Simulation summary

Sr$_{2}$PdF$_{6}$ (space group Cmce, No. 64) was studied in r²SCAN, where its palladium 4d occupation number per atom equals 8.4, its VBM-referenced center of mass of the occupied Pd 4d partial DOS equals -1.21 eV, its fluorine 2p occupation number per atom equals 5.7 and its VBM-referenced center of mass of the occupied F 2p partial DOS equals -3.94 eV.
Within r²SCAN, Ag$_{5}$Zn$_{2}$In$_{2}$ (space group P$\bar{1}$, No. 2) is found to have a silver 4d occupation number per atom of 9.8, a DOS-weighted average of E − E$_{F}$ over occupied Ag 4d states of -5.26 eV, a zinc 3d occupation number per atom of 10, a DOS-weighted average of E − E$_{F}$ over occupied Zn 3d states of -7.82 eV, an indium 5s occupation number per atom of 1.3 and a DOS-weighted average of E − E$_{F}$ over occupied In 5s states of -6.03 eV.
Within r²SCAN, La$_{3}$TcO$_{7}$ (space group Cmcm, No. 63) is found to have an oxygen 2p occupation number per atom of 4.8 and a VBM-referenced center of mass of the occupied O 2p partial DOS of -3.13 eV.
Sc$_{3}$Mg$_{3}$In$_{2}$ (space group Pm, No. 6) was studied in r²SCAN, where its scandium 3d occupation number per atom equals 2.0, its DOS-weighted average of E − E$_{F}$ over occupied Sc 3d states equals -1.31 eV, its indium 5s occupation number per atom equals 1.4, its DOS-weighted average of E − E$_{F}$ over occupied In 5s states equals -5.92 eV, its indium 5p occupation number per atom equals 3.2 and its DOS-weighted average of E − E$_{F}$ over occupied In 5p states equals -2.23 eV.
Within r²SCAN, Cu$_{3}$AsSe$_{4}$ (space group P$\bar{4}$3m, No. 215) is found to have a copper 3d occupation number per atom of 9.7, a DOS-weighted average of E − E$_{F}$ over occupied Cu 3d states of -2.39 eV, an arsenic 4s occupation number per atom of 1.7, a DOS-weighted average of E − E$_{F}$ over occupied As 4s states of -11.90 eV, an arsenic 4p occupation number per atom of 2.8 and a selenium 4p occupation number per atom of 4.6.
Within r2SCAN+rVV10, CsGd$_{2}$CuTeS$_{3}$ (space group Cmcm, No. 63) is found to have a cesium 5p occupation number per atom of 6.0, a VBM-referenced center of mass of the occupied Cs 5p partial DOS of -8.05 eV, a gadolinium 5d occupation number per atom of 1.9, a gadolinium 4f occupation number per atom of 7.1, a VBM-referenced center of mass of the occupied Gd 4f partial DOS of -4.85 eV and a copper 3d occupation number per atom of 9.7.
La$_{2}$RuCu (space group Fm$\bar{3}$m, No. 225) was studied in r²SCAN, where its copper 3d occupation number per atom equals 9.7 and its DOS-weighted average of E − E$_{F}$ over occupied Cu 3d states equals -3.18 eV.
Within r²SCAN, Pd$_{8}$In$_{2}$S (space group Immm, No. 71) is found to have a palladium 4d occupation number per atom of 9.3, a DOS-weighted average of E − E$_{F}$ over occupied Pd 4d states of -2.73 eV, an indium 5s occupation number per atom of 1.1, a DOS-weighted average of E − E$_{F}$ over occupied In 5s states of -6.24 eV, an indium 5p occupation number per atom of 2.0 and a DOS-weighted average of E − E$_{F}$ over occupied In 5p states of -3.59 eV.
Within r²SCAN, Ti$_{2}$AuIn (space group Pmmn, No. 59) is found to have a titanium 3d occupation number per atom of 2.9, a DOS-weighted average of E − E$_{F}$ over occupied Ti 3d states of -1.63 eV, a gold 5d occupation number per atom of 9.5, a DOS-weighted average of E − E$_{F}$ over occupied Au 5d states of -5.30 eV, an indium 5s occupation number per atom of 1.3 and a DOS-weighted average of E − E$_{F}$ over occupied In 5s states of -6.37 eV.
Nb$_{3}$Fe$_{8}$Al (space group P3m1, No. 156) was studied in r²SCAN, where its niobium 4d occupation number per atom equals 4.4, its DOS-weighted average of E − E$_{F}$ over occupied Nb 4d states equals -2.50 eV, its iron 3d occupation number per atom equals 6.7, its DOS-weighted average of E − E$_{F}$ over occupied Fe 3d states equals -2.59 eV, its aluminum 3p occupation number per atom equals 2.6 and its DOS-weighted average of E − E$_{F}$ over occupied Al 3p states equals -3.52 eV.
Cr$_{2}$RhN (space group P$\bar{6}$m2, No. 187) was studied in r²SCAN, where its chromium 3d occupation number per atom equals 4.7, its DOS-weighted average of E − E$_{F}$ over occupied Cr 3d states equals -2.48 eV, its rhodium 4d occupation number per atom equals 8.2, its DOS-weighted average of E − E$_{F}$ over occupied Rh 4d states equals -2.84 eV, its nitrogen 2p occupation number per atom equals 4.2 and its DOS-weighted average of E − E$_{F}$ over occupied N 2p states equals -5.24 eV.
Within r2SCAN+rVV10, BiIn$_{4}$SnS$_{8}$ (space group R3m, No. 160) is found to have a bismuth 6s occupation number per atom of 2.0, a DOS-weighted average of E − E$_{F}$ over occupied Bi 6s states of -11.34 eV, a bismuth 6p occupation number per atom of 2.1, an indium 5s occupation number per atom of 1.0, a DOS-weighted average of E − E$_{F}$ over occupied In 5s states of -6.95 eV and an indium 5p occupation number per atom of 1.5.